At the r²SCAN level, intermetallic HfFe4Co [F-43m, #216] shows a volume of the conventional unit cell (Z = 4) of 315.7 Å³. According to r2SCAN+rVV10, double perovskite Ba2MgUO6 has a volume of the conventional unit cell of 583.6 Å³, a number of atoms in the cell of 40 and a volume per atom of 14.59 Å³. According to vdW-DF3-opt1, magnesium zinc carbide (MgZnC) [P4_2/mmc, #131] has a volume of the conventional unit cell of 72.92 Å³ and a number of atoms in the cell of 6. According to GGA-PBEsol, InGaPSb [Pm, #6] has a volume of the conventional unit cell of 214.4 Å³ and a number of formula units Z of 2. According to HSE, zinc silicide (Zn4Si) [Im-3m, #229] has a volume of the conventional unit cell of 186.4 Å³ and a number of formula units Z of 2. At the r2SCAN+D3(BJ) level, tantalum vanadium selenide (TaV3Se10) [Pm, #6] shows a volume of the conventional unit cell (Z = 1) of 409.9 Å³ and a volume per atom of 29.28 Å³. According to GGA-PBEsol, calcium palladium nickel phosphide (CaPdNiP2) [F222, #22] has a volume of the conventional unit cell (Z = 4) of 302.2 Å³ and a volume per atom of 15.11 Å³. According to r2SCAN+rVV10, titanium bismuth selenide (Ti2Bi5Se12) [C2/m, #12] has a volume of the conventional unit cell (Z = 2) of 1027 Å³. According to r2SCAN+rVV10, CsNb2O4F3 [Fmm2] has a volume of the conventional unit cell of 556.0 Å³ and a number of formula units Z of 4. At the GGA-PBEsol level, barium zirconium titanium oxide (Ba2ZrTiO6) [Amm2, #38] shows a volume of the conventional unit cell of 276.6 Å³, a number of atoms in the cell of 20 and a volume per atom of 13.83 Å³. According to PET-OMat-S (machine-learned potential), wurtzite ZnTe [P63mc] has a volume of the conventional unit cell (4 atoms) of 118.3 Å³. According to HSE, tantalum vanadium phosphide (TaV3P2) [I4mm, #107] has a volume of the conventional unit cell of 158.3 Å³, a number of formula units Z of 2 and a volume per atom of 13.20 Å³. According to r²SCAN, magnesium chloride (MgCl2) [Pna2_1, #33] has a volume of the conventional unit cell (Z = 4) of 339.0 Å³. According to rVV10, aluminum indium selenide (AlIn3Se8) [Cm, #8] has a volume of the conventional unit cell of 629.6 Å³ and a number of atoms in the cell of 24. At the GGA-PBEsol level, In6P2As3Sb [Pmm2, #25] shows a volume of the conventional unit cell of 338.4 Å³, a number of formula units Z of 1 and a volume per atom of 28.20 Å³. At the GGA-PBE level, intermetallic PrTl3 [Pm-3m, #221] (remark: not the ground state) shows a volume of the conventional unit cell (4 atoms) of 114.6 Å³ and a volume per atom of 28.66 Å³. According to HSE06+D3, gallium sulfide (GaS) [R-3m, #166] has a volume of the conventional unit cell (hexagonal axes) of 250.8 Å³, a number of formula units Z of 6 and a volume per atom of 20.90 Å³. According to MS1, half-Heusler TaFeSb [F-43m] has a volume of the conventional unit cell (Z = 4) of 204.0 Å³. According to r²SCAN, Mg10Sn3B7 [P-3] has a volume of the conventional unit cell (Z = 2) of 732.0 Å³ and a volume per atom of 18.30 Å³. According to MACE-MPA-0 (machine-learned potential), matlockite (PbFCl) has a volume of the conventional unit cell (Z = 2) of 127.8 Å³. At the RPBE level, intermetallic AgCuIn [P3m1, #156] shows a volume of the conventional unit cell of 56.11 Å³ and a number of atoms in the cell of 3. At the HISS level, intermetallic Nb2Rh [Fmmm, #69] shows a volume of the conventional unit cell of 195.4 Å³ and a number of formula units Z of 4. According to SevenNet-l3i5+D3(BJ) (machine-learned potential), AlB3P4 [P-43m, #215] has a volume of the conventional unit cell (8 atoms) of 101.2 Å³. According to r2SCAN+rVV10, Na2Ba2UO2S4 [P-1, #2] has a volume of the conventional unit cell (Z = 1) of 252.7 Å³. According to B3LYP, half-Heusler TiPtSn has a volume of the conventional unit cell of 243.5 Å³ and a number of atoms in the cell of 12. According to r²SCAN, scandium aluminum nitride (Sc3AlN4) [R-3m, #166] has a volume of the conventional unit cell (hexagonal axes) of 254.3 Å³ and a number of atoms in the cell of 24. According to r2SCAN+rVV10, thallium gold uranium telluride (Tl2Au2UTe4) [C2/m, #12] has a volume of the conventional unit cell (18 atoms) of 543.8 Å³. According to r2SCAN+rVV10, cesium sodium antimonide (Cs2NaSb) [Cmcm, #63] has a volume of the conventional unit cell of 751.7 Å³, a number of atoms in the cell of 16 and a volume per atom of 46.98 Å³. At the r²SCAN level, Al2GeTe [P-4m2, #115] shows a volume of the conventional unit cell of 106.8 Å³ and a number of atoms in the cell of 4. According to HSE06+D3, SnGeO3 [R-3, #148] has a volume of the conventional unit cell (hexagonal axes) of 426.0 Å³ and a number of atoms in the cell of 30. At the DFT-LDA level, Ag5Mg [R32] shows a volume of the conventional unit cell (hexagonal axes) of 292.5 Å³ and a number of formula units Z of 3. At the AM05 level, scandium hafnium niobium oxide (Sc2HfNbO) [P4/mmm, #123] shows a volume of the conventional unit cell (Z = 1) of 83.75 Å³.